{"formula": "Al2NAs", "sg": "Cm", "xc": "PET-MAD-S 1.6 (machine-learned potential)", "unit cell volume (Z = 6) [Å³]": 378.5}
{"formula": "sodium lithium sulfide NaLiS", "sg": "P4/nmm, no. 129", "xc": "r2SCAN", "cell volume [Å³]": 104.5, "number of atoms in the cell": 6, "volume per atom [Å³]": 17.42}
{"formula": "potassium zinc phosphide K4ZnP2", "sg": "R-3m, no. 166", "xc": "PBEsol", "cell volume (hexagonal axes) [Å³]": 699.4, "number of atoms in the cell": 21, "volume per atom [Å³]": 33.30}
{"formula": "L12 Pt3Zn", "xc": "r2SCAN+rVV10", "volume of the unit cell (4 atoms) [Å³]": 58.81}
{"formula": "lanthanum nickel phosphide LaNi2P2", "sg": "I4/mmm, no. 139", "xc": "PBEsol", "unit cell volume (10 atoms) [Å³]": 149.1, "volume per atom [Å³]": 14.91}
{"formula": "ordered GaAs0.4P0.6", "sg": "I-4m2, no. 119", "xc": "PBEsol", "volume of the conventional unit cell [Å³]": 421.7, "number of atoms in the cell": 20}
{"formula": "AuPAs", "sg": "P2_13, no. 198", "xc": "PET-OMAD-S (machine-learned potential)", "volume of the conventional unit cell (12 atoms) [Å³]": 222.0}
{"formula": "NbC (niobium monocarbide)", "sg": "Immm, no. 71", "xc": "r2SCAN", "conventional cell volume (Z = 2) [Å³]": 45.01}
{"formula": "Ca2LuCo7P3", "sg": "I-4m2", "xc": "HSE06", "remark": "doubtful: the cell isn't fully relaxed", "unit cell volume (Z = 2) [Å³]": 423.8, "volume per atom [Å³]": 16.30}
{"formula": "SbN", "sg": "C2/m", "xc": "rev-vdW-DF2", "remark": "doubtful", "volume of the conventional unit cell [Å³]": 249.7, "number of formula units Z": 4}
{"formula": "rutile hafnia", "xc": "PBE", "volume of the unit cell [Å³]": 77.32, "number of formula units Z": 2}
{"formula": "Sn2AsS", "sg": "R-3m", "xc": "BEEF-vdW", "cell volume (hexagonal axes) [Å³]": 303.2, "number of atoms in the cell": 12}
{"formula": "BaPbTi2O6", "sg": "Pmm2", "xc": "LAK", "unit cell volume (Z = 1) [Å³]": 136.3}
{"formula": "V2O5 (vanadium(V) oxide)", "sg": "P2_1/m, no. 11", "xc": "r2SCAN+U", "conventional cell volume (28 atoms) [Å³]": 416.1}
{"formula": "copper zinc oxide CuZnO2", "sg": "P4/mmm, no. 123", "xc": "PBE", "unit cell volume [Å³]": 39.58, "number of formula units Z": 1}
{"formula": "PdNi", "sg": "R-3m", "xc": "PBEsol", "cell volume (hexagonal axes) [Å³]": 76.28, "number of formula units Z": 3}
{"formula": "W2Rh intermetallic", "sg": "I4/mmm, no. 139", "xc": "r2SCAN", "cell volume V [Å³]": 90.72, "number of formula units Z": 2}
{"formula": "Cs3BaHTe2", "sg": "I4mm", "xc": "r2SCAN", "unit cell volume [Å³]": 590.4, "number of formula units Z": 2}
{"formula": "gallium aluminum arsenide Ga2AlAs3", "sg": "P3m1, no. 156", "xc": "PBE+D3(BJ)", "unit cell volume [Å³]": 138.4, "number of atoms in the cell": 6}
{"formula": "MgO (magnesium oxide)", "xc": "PBEsol", "volume of the conventional unit cell [Å³]": 74.96, "number of atoms in the cell": 8}
{"formula": "EuF2", "sg": "Fm-3m", "xc": "revPBE+D3", "volume of the unit cell (Z = 4) [Å³]": 203.8, "volume per atom [Å³]": 16.98}
{"formula": "Mg5Sn3P6Te2", "sg": "I-43m, no. 217", "xc": "r2SCAN+rVV10", "volume of the conventional unit cell [Å³]": 1701, "number of atoms in the cell": 64, "volume per atom [Å³]": 26.58}
{"formula": "titanium niobium germanide TiNbGe", "sg": "P4/nmm, no. 129", "xc": "MS2", "conventional cell volume [Å³]": 96.86, "number of formula units Z": 2, "volume per atom [Å³]": 16.14}
{"formula": "Eu4Zn7CuGa8 intermetallic", "sg": "I-42m, no. 121", "xc": "r2SCAN", "remark": "not the ground state", "cell volume V (Z = 2) [Å³]": 760.6}
{"formula": "K2LiTlCl6", "sg": "Fm-3m", "xc": "r2SCAN+rVV10", "unit cell volume (Z = 4) [Å³]": 1037}
{"formula": "manganese iron rhenium fluoride Mn2FeRe2F15", "sg": "R3c, no. 161", "xc": "r2SCAN+U", "cell volume (hexagonal axes, Z = 6) [Å³]": 1637, "volume per atom [Å³]": 13.64}
{"formula": "YSbSe", "sg": "P4/nmm, no. 129", "xc": "r2SCAN+rVV10", "unit cell volume (Z = 2) [Å³]": 150.7, "volume per atom [Å³]": 25.12}
{"formula": "NaSbO3 (sodium antimonate)", "sg": "Imma, no. 74", "xc": "r2SCAN", "cell volume V (Z = 4) [Å³]": 228.4}
{"formula": "zinc nickel oxide Zn2NiO3", "sg": "P-3m1, no. 164", "xc": "r2SCAN", "cell volume V [Å³]": 57.00, "number of formula units Z": 1}
{"formula": "Li3AgGa2Al3 intermetallic", "sg": "P-62m, no. 189", "xc": "PBEsol", "volume of the conventional unit cell (9 atoms) [Å³]": 142.0}
{"formula": "cubic strontium manganite", "xc": "r2SCAN", "unit cell volume (5 atoms) [Å³]": 54.50}
{"formula": "C2H5KN3O3PS2", "sg": "P-1, no. 2", "xc": "r2SCAN+rVV10", "cell volume V (Z = 2) [Å³]": 438.3}